Simulation summary

| formula | symmetry | theory | remark | net moment [μB per formula unit] |
|---|---|---|---|---|
| cesium nickel bromide | #194 | DFT (PBEsol) | other calculations of this phase find no net moment | 2.0 |
| RuFe | #65 | DFT (LDA) | another spin order may be lower | 2.66 |
| AgAu2I3 | #113 | r2SCAN+rVV10 | - | 0.00 |
| TiNi3 | #166 | DFT (PBE) | - | 0.00 |